Simulation summary

formula, space group, system, functional, result
scandium trifluoride, #62, -, DD-r2SCANH, DD-r²SCANH Eg(min. direct) − Eg(fundamental) 0.05 eV
B2 YIr, Pm-3m, -, DFT-PBE, shear modulus G 30 GPa; elastic modulus 83 GPa
cubic double perovskite MoCaBa2O6, -, -, DFT-HSE06, calculated minimum direct band gap 3.59 eV; crystal density 5.73 g/cm3
ScAlSe3, R3m, -, r2SCAN+rVV10, crystal density 4.20 g/cm3; energy relative to competing phases 28 meV/atom; crystal binding energy relative to isolated atoms 4.68 eV/atom
PbCs2As2, #72, -, DFT-HSE06, calculated minimum direct band gap 1.50 eV
Sr3CN3Cl, #156, -, DFT-r2SCAN, crystal density 3.58 g/cm3; energy relative to competing phases 68 meV/atom; crystal binding energy relative to isolated atoms 4.85 eV/atom
cesium auride, #216, -, DFT-PBE, calculated minimum direct band gap 2.97 eV
Al2CuRh, #225, -, DFT-PBEsol, calculated E_gap 0.00 eV
GeTiO4, #65, "neutral Ti vacancy (VTi), cell size N_atoms = 24", DFT-HSE06, calculated widest gap in the density of states around EF 2.399 eV; calculated electronic gap between occupied and empty levels 0.169 eV; total magnetic moment per cell 4 μB; largest on-site spin moment 0.674 μB
WTeO5, #4, -, "at 0 K, r2SCAN+rVV10", largest clamped electro-optic coefficient 27.61 pm/V; largest n³r at constant strain 275.1 pm/V; constant-strain n³r normalised by the permittivity along the field for the most favourable direction 12.93 pm/V
Si3B4O12, #1, -, DFT-PBE, crystal density 1.01 g/cm3; crystal binding energy relative to isolated atoms 6.55 eV/atom
bismuth uranate, #71, -, DFT-r2SCAN, crystal density 10.17 g/cm3; energy relative to competing phases 51 meV/atom; crystal binding energy relative to isolated atoms 5.19 eV/atom
GdPt2Ge2, P4/nmm, -, DFT-r2SCAN, largest atomic magnetic moment 7.10 μB; magnetisation μ0M 0.00 T; abs(P(EF)) 0.0 %; energy of the lowest non-ferromagnetic order relative to the ferromagnetic state -4 meV per magnetic atom
BaAuSn, Imm2, -, DFT-r2SCAN, volume 29.4 Å³/atom
TiZrC2, I41/amd, -, DFT-PBEsol, crystal density 5.949 g/cm3; mean nearest-neighbour distance 2.203 angstrom; a-axis lattice constant 4.507 angstrom; unit-cell parameter c 8.966 angstrom; average Ti-site bond length (6 nearest neighbors) 2.231 angstrom
GaTeBr, #58, -, DFT-HSE06, calculated minimum direct band gap 2.93 eV
AlAg, #164, -, DFT-PBEsol, calculated E_gap 0.00 eV
CaRbAs, #129, -, DFT-PBEsol, volume 34.1 Å³/atom
NaCa2Al6, I41/amd, -, DFT-r2SCAN, crystal density 2.33 g/cm3; energy relative to competing phases 4 meV/atom; crystal binding energy relative to isolated atoms 3.21 eV/atom; DOS at the Fermi level 0.53 per eV per atom
cadmium monochloride, #12, -, r2SCAN+rVV10, energy relative to competing phases 65 meV/atom
TiNiSn, F-43m, on the lattice of HfNiSn, PBEsol0, total magnetic moment per atom 0.00 μB/atom
Al4PAsSb2, #121, -, DFT-PBEsol, "lowest optical-branch frequency at the BZ center (negative for an imaginary mode) 80.10 1/cm; Tr(κL)/3 at room temperature 28.41 W m-1 K-1; κL (⊥ c, 300 K) 30.85 W m-1 K-1; lattice contribution to the c-axis thermal conductivity at room temperature 23.52 W m-1 K-1; directionally averaged lattice thermal conductivity at room temperature without isotope scattering 28.96 W m-1 K-1"
NiFe2Ru, #123, at a pressure of 20 GPa, TPSS, "near-Fermi-level density of states (DOS, window half-width ≈ 0.2 eV) 1.067 states/eV per atom; DOS spin polarization near EF -10.29 %; largest on-site spin moment 2.193 μB"
Sr3Sn4Se7, P1, -, r2SCAN+rVV10, formation enthalpy -1.26 eV/atom